DFT results

Compound & Space group & Functional & Remark & Result \\
\hline
tetragonal TaNbC$_{2}$ & P4/mmm & r2SCAN meta-GGA & - & conventional cell volume 44.78 Å³; number of formula units Z 1 \\
monoclinic Cr$_{2}$Fe$_{3}$NiPt$_{2}$ & Pm & r2SCAN meta-GGA & - & unit cell volume 103.9 Å³; number of formula units Z 1; volume per atom 12.99 Å³ \\
Ti5Ag3Ga2 & P3m1 & PET-OMat-S (machine-learned potential) & - & volume of the conventional unit cell 172.2 Å³; number of formula units Z 1 \\
Ca6Sc2O & Fm-3m & DFT (PBEsol) & - & volume of the unit cell (36 atoms) 1073 Å³; volume per atom 29.81 Å³ \\
zincblende cadmium(II) selenide & - & HSE06+D3 & - & conventional cell volume (Z = 4) 221.7 Å³; volume per atom 27.71 Å³ \\
monoclinic NiPd$_{5}$Ge$_{2}$Si & Pm & DFT (PBE) & - & volume of the conventional unit cell (9 atoms) 133.2 Å³ \\
monoclinic TiSi$_{3}$O$_{8}$ & C2/m & DFT (PBE) & - & conventional cell volume (Z = 2) 208.3 Å³; volume per atom 8.681 Å³ \\
orthorhombic LaWFe$_{11}$ & Imm2 & r2SCAN meta-GGA & - & unit cell volume 360.1 Å³; number of formula units Z 2 \\
orthorhombic ZrSe$_{2}$ (zirconium(IV) selenide) & Pca2$_{1}$ & DFT (PBEsol) & - & unit-cell volume (12 atoms) 269.8 Å³ \\
beta-NbNO & - & r2SCAN meta-GGA & - & unit cell volume 128.6 Å³; number of formula units Z 4; volume per atom 10.72 Å³ \\
cubic HfOSe & F$\bar{4}$3m & rSCAN & - & unit cell volume 207.3 Å³; number of atoms in the cell 12; volume per atom 17.27 Å³ \\
triclinic BeZnSe$_{2}$ & P1 & MACE-MPA-0 (machine-learned potential) & - & volume of the conventional unit cell (Z = 2) 163.8 Å³; volume per atom 20.47 Å³ \\
ZrMnGeC & P-6m2 & r2SCAN meta-GGA & doubtful & cell volume (Z = 2) 114.5 Å³ \\
cubic MgZrIrAl & F$\bar{4}$3m & r²SCAN+D3(BJ)-ATM & - & volume of the unit cell (16 atoms) 262.5 Å³ \\
cubic In$_{2}$Ge$_{2}$O$_{7}$ (indium digermanate) & Fd$\bar{3}$m & HSEsol & - & unit cell volume 898.5 Å³; number of atoms in the cell 88 \\
TaNb2Ge6 & C222 & r2SCAN meta-GGA & - & unit cell volume (Z = 2) 290.2 Å³; volume per atom 16.12 Å³ \\
tetragonal CdZn$_{3}$Se$_{4}$ & I$\bar{4}$2m & r2SCAN meta-GGA & - & conventional cell volume 386.4 Å³; number of formula units Z 2; volume per atom 24.15 Å³ \\
tetragonal InO (indium(II) oxide) & I4/mmm & OFR2 & - & conventional cell volume 145.1 Å³; number of formula units Z 4 \\
WNi & Pmma & r2SCAN meta-GGA & - & volume of the unit cell 52.38 Å³; number of formula units Z 2 \\
Ti4Si2SnPb & P2/m & r2SCAN meta-GGA & - & conventional cell volume (8 atoms) 152.5 Å³ \\
tetragonal NaGd$_{4}$S$_{5}$ & I4/m & r2SCAN meta-GGA & - & unit cell volume (20 atoms) 439.0 Å³ \\
monoclinic Ba$_{2}$PdPtTe$_{2}$ & Pc & HSE06 hybrid DFT & - & volume of the unit cell 350.4 Å³; number of formula units Z 2; volume per atom 29.20 Å³ \\
Sr2BiOsO6 & C2/m & r2SCAN meta-GGA & - & unit cell volume (20 atoms) 289.2 Å³; volume per atom 14.46 Å³ \\
MgYAu2 & P63/mmc & MACE-MPA-0 (machine-learned potential) & - & unit-cell volume (Z = 2) 173.9 Å³; volume per atom 21.74 Å³ \\
monoclinic Fe$_{2}$Cr$_{3}$O$_{12}$ & P2$_{1}$/c & DFT (PBEsol) & not the ground state & unit cell volume (68 atoms) 986.1 Å³ \\
SnPb7Se4Te4 & Pm & r²SCAN+rVV10 & - & cell volume 500.9 Å³; number of atoms in the cell 16 \\
rhombohedral IrPb & R$\bar{3}$m & DFT (PBEsol) & - & unit cell volume (hexagonal axes, 6 atoms) 115.3 Å³ \\
orthorhombic Ba$_{3}$Mg$_{4}$Ga$_{4}$ & Immm & r2SCAN meta-GGA & - & volume of the conventional unit cell 651.2 Å³; number of formula units Z 2 \\
rhombohedral KTaO$_{3}$ (potassium metatantalate) & R$\bar{3}$ & RPBE & - & volume of the conventional unit cell (hexagonal axes, 30 atoms) 485.5 Å³ \\
orthorhombic BaPt₃Th₂ & Cmcm, No. 63 & DFT (PBE) & - & unit-cell volume 646.6 Å³; number of formula units Z 4; volume per atom 26.94 Å³ \\
trigonal LaCrTeO$_{6}$ & P$\bar{3}$1c & r2SCAN meta-GGA & - & conventional cell volume 241.2 Å³; number of formula units Z 2 \\
α-sodium metathioantimonite & - & r2SCAN meta-GGA & - & volume of the unit cell 389.4 Å³; number of atoms in the cell 16 \\